Ru-Co compound Ru2Co3 (space group Immm)
functional: GGA-PBEsol
cell volume (10 atoms): 116.7 Å³

Ti-Ir compound TiIr2 (space group C2/m)
functional: r²SCAN
cell volume (Z = 4): 174.4 Å³

Sn7Si5 (space group P3m1)
functional: GFN1-xTB (tight binding)
cell volume: 342.9 Å³
number of atoms in the cell: 12

Tl2Pb2CuO6 (thallium lead copper oxide) (space group I4/mmm)
functional: SevenNet-l3i5 (machine-learned potential)
cell volume (Z = 2): 341.1 Å³

Hf-Ag-Zn compound HfAg3Zn12 (space group P4/mmm)
functional: r²SCAN
cell volume (16 atoms): 242.2 Å³
volume per atom: 15.14 Å³

Cd6Se5Te (space group P-3m1)
functional: PET-MAD-S 1.6 (machine-learned potential)
cell volume: 285.2 Å³
number of atoms in the cell: 12

Mg-Pd-Ga compound MgPdGa6 (space group C2/m)
functional: r²SCAN
cell volume: 285.1 Å³
number of formula units Z: 2

CrB-type yttrium monosilicide
functional: LDA
cell volume (Z = 4): 164.6 Å³

HoNi2GeC (space group Cmcm)
functional: GGA-PBE
cell volume: 277.2 Å³
number of formula units Z: 4

Nb-Rh compound NbRh (space group Pmma)
functional: N12
cell volume: 185.9 Å³
number of atoms in the cell: 12

Hf-Ti-Sn compound HfTi2Sn (space group Cmcm)
functional: r²SCAN
cell volume: 307.4 Å³
number of atoms in the cell: 16

wurtzite MgSe (space group P63mc)
functional: B1WC
cell volume: 103.4 Å³
number of formula units Z: 2

Ca-Ag-Zn compound CaAgZn (space group C2/m)
functional: GGA-PBEsol
cell volume (12 atoms): 253.9 Å³

Sr-Mg-In compound SrMg5In6 (space group Cmmm)
functional: PET-OMat-S (machine-learned potential)
remark: doubtful: it relaxed to a cell whose proportions differ from the given one's by over 8%
cell volume: 608.2 Å³
number of atoms in the cell: 24

HfTaO4 (hafnium tantalum oxide) (space group P-4m2)
functional: GGA-PBEsol
cell volume (6 atoms): 63.15 Å³

copper antimony diselenide (space group Cmc2_1)
functional: r²SCAN
cell volume (16 atoms): 399.7 Å³

Sc2Co2MnCuGe4 (space group C222)
functional: r²SCAN
cell volume: 310.2 Å³
number of atoms in the cell: 20

Hf-Nb-Ni-Pd compound Hf4Nb4NiPd3 (space group I4mm)
functional: GGA-PBEsol
cell volume (Z = 2): 415.7 Å³

Sr2HfSnO6 (strontium hafnium tin oxide) (space group P4/mmm)
functional: WC
cell volume (Z = 1): 137.2 Å³
volume per atom: 13.72 Å³

Co-Ni-Cu compound Co2NiCu (space group Pmm2)
functional: EAM (force field)
cell volume (4 atoms): 45.06 Å³
volume per atom: 11.27 Å³

TiNbN2 (space group Pmm2)
functional: GGA-PBEsol
cell volume (Z = 1): 40.37 Å³

SrCaIrGaO6 (space group Cm)
functional: SevenNet-l3i5 (machine-learned potential)
cell volume (Z = 2): 240.8 Å³

Pd3PaSe4 (palladium protactinium selenide) (space group P4_2/mmc)
functional: r2SCAN+rVV10
cell volume (16 atoms): 336.8 Å³
volume per atom: 21.05 Å³

YLaAl2O6 (yttrium lanthanum aluminum oxide) (space group P-3m1)
functional: SevenNet-0+D3(BJ) (machine-learned potential)
cell volume (Z = 1): 126.8 Å³

Y3Bi5O8I8 (space group Cmm2)
functional: r2SCAN+rVV10
cell volume (Z = 2): 1160 Å³

PtNiS4 (platinum nickel sulfide) (space group C2/m)
functional: rVV10
cell volume (Z = 2): 212.0 Å³

YMn2O4 (yttrium manganese oxide) (space group I4_1/a)
functional: SevenNet-l3i5 (machine-learned potential)
remark: not the ground state
cell volume: 328.2 Å³
number of formula units Z: 4

cobalt disilicide (space group I4/mcm)
functional: SevenNet-0 (machine-learned potential)
cell volume (12 atoms): 147.5 Å³

K2V3O5 (potassium vanadium oxide) (space group Cm)
functional: r2SCAN+U
cell volume (20 atoms): 237.8 Å³

Sr-Mg-Au-Zn compound SrMgAu2Zn2 (space group P-3m1)
functional: PET-OMat-S (machine-learned potential)
cell volume: 129.3 Å³
number of formula units Z: 1

Nb2GaB (niobium gallium boride) (space group Cm)
functional: HISS
cell volume (8 atoms): 118.9 Å³

Ti2B2C (space group R-3m)
functional: r²SCAN
cell volume (hexagonal axes, 15 atoms): 137.8 Å³